DFT results

Ba2MoO5 (Pna21)
functional: DFT (r2SCAN)
ΔE_hull: 0.0 meV/atom
cohesive energy of the solid: 5.81 eV/atom
mass density: 6.04 g cm⁻³

K2P2S6 (Immm, No. 71)
functional: r²SCAN+rVV10
ΔE_hull: 0.0 meV/atom
cohesive energy of the solid: 3.54 eV/atom
mass density: 2.19 g cm⁻³